bismuth indate (BiInO3) (space group Pna21), indium self-interstitial (In_i) / r2SCAN with HSE06 band edges (remark: further charges may be stable) / emission linewidth at 300 K for hole capture by the +1 charge state: 0.53 eV
Dy2OS2 (space group P21/c), sulfur vacancy (V_S), site 4e at 0.42 0.22 0.47 / r2SCAN with HSE06 band edges (remark: further charges may be stable) / emission linewidth at 300 K for hole capture by the +1 charge state: 0.44 eV